Simulation summary

- W in No. 229: DFT-PBE cell volume V 32.05 Å³, number of atoms in the cell 2, volume per atom 16.03 Å³
- scandium gallium nitride Sc₂GaN₃ in No. 139: DFT-PBE cell volume V (12 atoms) 133.4 Å³
- Ca-Pt-Ag compound CaPt₄Ag in No. 216: DFT-r2SCAN cell volume V 429.2 Å³, number of atoms in the cell 24
- Zr-Ru-Ga compound Zr₂RuGa₃ in No. 194: DFT-r2SCAN cell volume V (12 atoms) 200.3 Å³
- Rh-Co compound Rh₄Co₅ in No. 139: DFT-PBEsol cell volume V (18 atoms) 214.5 Å³
- Ti-Nb compound TiNb in No. 221: MACE-MPA-0 (machine-learned potential) cell volume V 35.20 Å³, number of formula units Z 1, volume per atom 17.60 Å³
- Sr2IBr3 in P-4m2: DFT-PBEsol cell volume V (6 atoms) 208.3 Å³
- strontium yttrium bismuth selenide Sr₄YBiSe₄ in No. 87: DFT-r2SCAN cell volume V (Z = 2) 623.0 Å³
- ordered Ge₀.₅Si₀.₅O₂ in No. 17: vdW-DF3-opt1 cell volume V (12 atoms) 176.6 Å³
- Ir2NiAgAl4 in Cmmm: r2SCAN+rVV10 cell volume V 216.8 Å³, number of atoms in the cell 16
- NaSnSb in P63mc: RPBE cell volume V 206.9 Å³, number of atoms in the cell 6, volume per atom 34.48 Å³
- TaMo₃S₅Te₃ in No. 6: r2SCAN+D3(BJ) cell volume V 251.5 Å³, number of atoms in the cell 12, volume per atom 20.96 Å³